First-principles data

Q: What does PBEsol on HSE06 bands with spin–orbit coupling give for Al2 C2 Ca1 in P3̄m1?
A: The basal-plane hole mobility at room temperature is 93.98 cm²/(V s), the c-axis μp at room temperature is 52.93 cm²/(V s), the hole mobility at room temperature averaged over directions in the strained plane is 93.98 cm²/(V s) and the hole mobility perpendicular to the strained plane at room temperature is 52.93 cm²/(V s).